hexagonal CaAgSn (P-6m2)
functional: DFT-r2SCAN
bare conduction-electron plasma energy Ep: 4.73 eV
smallest principal value of unscreened ħω_p: 3.14 eV
energy of the lowest-lying plasmon: 1.96 eV
interband absorption edge: 1.15 eV
width of the transparent region above the plasmon frequency: 0.00 eV
percentage of solar radiation absorbed by an opaque slab: 45 %

tetragonal Ir2MoIn (P4/mmm)
functional: DFT-r2SCAN
bare conduction-electron plasma energy Ep: 6.33 eV
energy of the lowest-lying plasmon: 13.20 eV
LSPR quality factor −ε′/ε″ (λ = 633 nm): 0.06
percentage of solar radiation absorbed by an opaque slab: 37 %
luminous transmittance of a 10 nm thick film: 17 %
spectral width of the hyperbolic regime: 0.00 eV

orthorhombic LaAuZn2 (Amm2)
functional: DFT-r2SCAN
bare conduction-electron plasma energy Ep: 3.63 eV
smallest principal value of unscreened ħω_p: 3.33 eV
energy of the lowest-lying plasmon: 12.42 eV
LSPR quality factor −ε′/ε″ (λ = 633 nm): 0.37
percentage of solar radiation absorbed by an opaque slab: 35 %
luminous transmittance of a 10 nm thick film: 24 %

trigonal Ca3Rh2Pd2As4 (P-3m1)
functional: DFT-r2SCAN
bare conduction-electron plasma energy Ep: 4.57 eV
smallest principal value of unscreened ħω_p: 0.66 eV
energy of the lowest-lying plasmon: 14.99 eV
percentage of solar radiation absorbed by an opaque slab: 47 %
luminous transmittance of a 10 nm thick film: 40 %
spectral width of the hyperbolic regime: 0.08 eV

hexagonal Y2Co3Al14 (P63/mmc)
functional: DFT-r2SCAN
bare conduction-electron plasma energy Ep: 2.36 eV
smallest principal value of unscreened ħω_p: 1.79 eV
energy of the lowest-lying plasmon: 16.49 eV
percentage of solar radiation absorbed by an opaque slab: 40 %
luminous transmittance of a 10 nm thick film: 16 %
spectral width of the hyperbolic regime: 0.00 eV

orthorhombic Ti6MoRu5 (Immm)
functional: DFT-r2SCAN
bare conduction-electron plasma energy Ep: 5.12 eV
smallest principal value of unscreened ħω_p: 4.98 eV
energy of the lowest-lying plasmon: 10.93 eV
percentage of solar radiation absorbed by an opaque slab: 41 %
luminous transmittance of a 10 nm thick film: 9 %
spectral width of the hyperbolic regime: 0.00 eV

tetragonal HfZrV2As2 (I4mm)
functional: DFT-r2SCAN
bare conduction-electron plasma energy Ep: 3.47 eV
smallest principal value of unscreened ħω_p: 3.07 eV
energy of the lowest-lying plasmon: 19.66 eV
percentage of solar radiation absorbed by an opaque slab: 44 %
luminous transmittance of a 10 nm thick film: 19 %
spectral width of the hyperbolic regime: 0.00 eV

hexagonal Zr6CuSn2 (P-62m)
functional: DFT-r2SCAN
bare conduction-electron plasma energy Ep: 3.07 eV
smallest principal value of unscreened ħω_p: 1.84 eV
energy of the lowest-lying plasmon: 16.07 eV
percentage of solar radiation absorbed by an opaque slab: 46 %
luminous transmittance of a 10 nm thick film: 27 %
spectral width of the hyperbolic regime: 0.00 eV

orthorhombic ScIn2S4 (Imma)
functional: DFT-r2SCAN
bare conduction-electron plasma energy Ep: 2.92 eV
energy of the lowest-lying plasmon: 16.68 eV
percentage of solar radiation absorbed by an opaque slab: 72 %
luminous transmittance of a 10 nm thick film: 86 %
spectral width of the hyperbolic regime: 0.00 eV
absorptive part ε2 of the interband dielectric function averaged from 800 to 2500 nm: 3.9

orthorhombic Sr3Ni2 (Cmmm)
functional: DFT-r2SCAN
bare conduction-electron plasma energy Ep: 2.61 eV
smallest principal value of unscreened ħω_p: 2.20 eV
energy of the lowest-lying plasmon: 6.11 eV
LSPR quality factor −ε′/ε″ (λ = 633 nm): 0.10
percentage of solar radiation absorbed by an opaque slab: 46 %
luminous transmittance of a 10 nm thick film: 36 %

rhombohedral Sr2Pd3In (R-3m)
functional: DFT-r2SCAN
bare conduction-electron plasma energy Ep: 3.98 eV
smallest principal value of unscreened ħω_p: 3.69 eV
energy of the lowest-lying plasmon: 7.92 eV
LSPR quality factor −ε′/ε″ (λ = 633 nm): 0.69
percentage of solar radiation absorbed by an opaque slab: 39 %
luminous transmittance of a 10 nm thick film: 39 %

monoclinic YCuC (C2/m)
functional: DFT-r2SCAN
bare conduction-electron plasma energy Ep: 3.82 eV
smallest principal value of unscreened ħω_p: 3.23 eV
energy of the lowest-lying plasmon: 13.89 eV
LSPR quality factor −ε′/ε″ (λ = 633 nm): 0.06
percentage of solar radiation absorbed by an opaque slab: 47 %
luminous transmittance of a 10 nm thick film: 35 %

ScPdAuAl (F-43m)
functional: DFT-r2SCAN
bare conduction-electron plasma energy Ep: 5.77 eV
energy of the lowest-lying plasmon: 12.82 eV
LSPR quality factor −ε′/ε″ (λ = 633 nm): 1.3
percentage of solar radiation absorbed by an opaque slab: 35 %
luminous transmittance of a 10 nm thick film: 53 %
absorptive part ε2 of the interband dielectric function averaged from 800 to 2500 nm: 35

cubic CoRhZnSn (F-43m)
functional: DFT-r2SCAN
bare conduction-electron plasma energy Ep: 4.78 eV
energy of the lowest-lying plasmon: 18.29 eV
LSPR quality factor −ε′/ε″ (λ = 633 nm): 0.24
percentage of solar radiation absorbed by an opaque slab: 44 %
luminous transmittance of a 10 nm thick film: 30 %
absorptive part ε2 of the interband dielectric function averaged from 800 to 2500 nm: 20

tetragonal Ca4AgAu3 (I4/mmm)
functional: DFT-r2SCAN
bare conduction-electron plasma energy Ep: 6.14 eV
smallest principal value of unscreened ħω_p: 6.06 eV
energy of the lowest-lying plasmon: 10.61 eV
LSPR quality factor −ε′/ε″ (λ = 633 nm): 0.44
percentage of solar radiation absorbed by an opaque slab: 30 %
luminous transmittance of a 10 nm thick film: 46 %

orthorhombic ZrNbW14 (Cmmm)
functional: DFT-r2SCAN
bare conduction-electron plasma energy Ep: 6.39 eV
smallest principal value of unscreened ħω_p: 6.26 eV
energy of the lowest-lying plasmon: 15.53 eV
LSPR quality factor −ε′/ε″ (λ = 633 nm): 0.09
percentage of solar radiation absorbed by an opaque slab: 37 %
luminous transmittance of a 10 nm thick film: 19 %

tetragonal BaSrZn2Bi4 (I4mm)
functional: r2SCAN+rVV10
bare conduction-electron plasma energy Ep: 3.80 eV
smallest principal value of unscreened ħω_p: 0.63 eV
energy of the lowest-lying plasmon: 11.48 eV
percentage of solar radiation absorbed by an opaque slab: 49 %
luminous transmittance of a 10 nm thick film: 32 %
spectral width of the hyperbolic regime: 1.08 eV

NbRuSn (P-62m)
functional: DFT-r2SCAN
bare conduction-electron plasma energy Ep: 2.67 eV
smallest principal value of unscreened ħω_p: 1.94 eV
energy of the lowest-lying plasmon: 19.14 eV
percentage of solar radiation absorbed by an opaque slab: 44 %
luminous transmittance of a 10 nm thick film: 12 %
spectral width of the hyperbolic regime: 0.12 eV

rhombohedral TiSnS2 (R-3m)
functional: DFT-r2SCAN
bare conduction-electron plasma energy Ep: 5.17 eV
smallest principal value of unscreened ħω_p: 3.56 eV
energy of the lowest-lying plasmon: 7.68 eV
LSPR quality factor −ε′/ε″ (λ = 633 nm): 0.47
percentage of solar radiation absorbed by an opaque slab: 43 %

orthorhombic Y3SnS2 (Immm)
functional: DFT-r2SCAN
bare conduction-electron plasma energy Ep: 3.80 eV
smallest principal value of unscreened ħω_p: 3.37 eV
energy of the lowest-lying plasmon: 14.49 eV
percentage of solar radiation absorbed by an opaque slab: 59 %
luminous transmittance of a 10 nm thick film: 43 %
spectral width of the hyperbolic regime: 0.00 eV

PdZn8 (I4/mmm)
functional: DFT-r2SCAN
bare conduction-electron plasma energy Ep: 7.96 eV
smallest principal value of unscreened ħω_p: 7.49 eV
energy of the lowest-lying plasmon: 12.30 eV
LSPR quality factor −ε′/ε″ (λ = 633 nm): 1.0
percentage of solar radiation absorbed by an opaque slab: 22 %
luminous transmittance of a 10 nm thick film: 17 %

tetragonal TaNi5Cu2 (I4/mmm)
functional: DFT-r2SCAN
bare conduction-electron plasma energy Ep: 3.06 eV
smallest principal value of unscreened ħω_p: 2.84 eV
energy of the lowest-lying plasmon: 11.99 eV
LSPR quality factor −ε′/ε″ (λ = 633 nm): 0.22
percentage of solar radiation absorbed by an opaque slab: 37 %
luminous transmittance of a 10 nm thick film: 15 %

rhombohedral Ca2Ag9In (R-3m)
functional: DFT-r2SCAN
bare conduction-electron plasma energy Ep: 4.87 eV
smallest principal value of unscreened ħω_p: 4.80 eV
energy of the lowest-lying plasmon: 8.82 eV
LSPR quality factor −ε′/ε″ (λ = 633 nm): 1.8
percentage of solar radiation absorbed by an opaque slab: 22 %
luminous transmittance of a 10 nm thick film: 40 %

orthorhombic YHfIr (Pnma)
functional: DFT-r2SCAN
bare conduction-electron plasma energy Ep: 2.54 eV
smallest principal value of unscreened ħω_p: 2.11 eV
energy of the lowest-lying plasmon: 14.34 eV
percentage of solar radiation absorbed by an opaque slab: 50 %
luminous transmittance of a 10 nm thick film: 31 %
spectral width of the hyperbolic regime: 0.00 eV